First-principles data

| Compound | Symmetry | Case | Functional | Sn isomer shift relative to CaSnO$_{3}$ or SnO$_{2}$ [mm/s] | Nuclear quadrupole splitting of Sn [mm/s] | Principal EFG component V$_{zz}$ at the Sn site [×10²¹ V/m²] | Quadrupole asymmetry parameter for tin |
|---|---|---|---|---|---|---|---|
| Ca2Rh4Ga3Sn | P-4m2 | 119Sn Mössbauer spectrum | DFT (r2SCAN) | 1.71 | 0.50 | -6.04 | 0.00 |
| SrZn2SnGe | I4mm | 119Sn Mössbauer spectrum | DFT (r2SCAN) | 1.80 | -0.92 | 11.1 | 0.00 |
| monoclinic RbSnClF$_{2}$ | Cm | 119Sn Mössbauer spectrum | r²SCAN+rVV10 | 3.44 | 1.84 | -21.8 | 0.30 |
| InSn2Bi | I-42d | 119Sn Mössbauer spectrum | r²SCAN+rVV10 | 2.24 | 1.83 | -20.9 | 0.59 |
| orthorhombic CuScSnSe$_{2}$S | Cmcm | 119Sn Mössbauer spectrum | DFT (r2SCAN) | 3.97 | 0.26 | -2.98 | 0.52 |
| hexagonal Zr$_{3}$Rh$_{9}$Sn$_{3}$Si$_{2}$ | P$\bar{6}$2m | 119Sn Mössbauer spectrum | DFT (r2SCAN) | 1.43 | 0.29 | -3.12 | 0.82 |
| BiSnIrO6 | P-31c | 119Sn Mössbauer spectrum | DFT (r2SCAN) | 0.40 | -0.50 | 6.06 | 0.00 |
| K2ThSnTe4 | P2/m | 119Sn Mössbauer spectrum | r²SCAN+rVV10 | 3.74 | -0.28 | 3.43 | 0.01 |
| tetragonal Na$_{4}$SnS$_{4}$ | P$\bar{4}$2$_{1}$c | 119Sn Mössbauer spectrum | DFT (r2SCAN) | 1.25 | -0.25 | 2.97 | 0.00 |
| tetragonal Ga$_{4}$SnSb$_{2}$Se | I$\bar{4}$2m | 119Sn Mössbauer spectrum | r²SCAN+rVV10 | 1.84 | 0.08 | -0.98 | 0.00 |
| monoclinic CsTlSnSe$_{2}$ | C2/m | 119Sn Mössbauer spectrum | r²SCAN+rVV10 | 2.89 | 1.53 | -18.4 | 0.13 |
| orthorhombic Ca$_{4}$AuSnN$_{2}$ | Amm2 | 119Sn Mössbauer spectrum | DFT (r2SCAN) | 2.11 | -1.64 | 19.2 | 0.43 |
| hexagonal BaHgSn | P6$_{3}$/mmc | 119Sn Mössbauer spectrum | DFT (r2SCAN) | 1.98 | 1.48 | -17.9 | 0.00 |
| La4SnAsTe2 | P2/m | 119Sn Mössbauer spectrum | r²SCAN+rVV10 | 1.99 | -0.14 | 1.69 | 0.24 |